DFT results

| crystal | symmetry | functional | unit-cell volume (10 atoms) [Å³] |
|---|---|---|---|
| SrCu2ZnAl | Imm2, No. 44 | r2SCAN meta-GGA | 189.3 |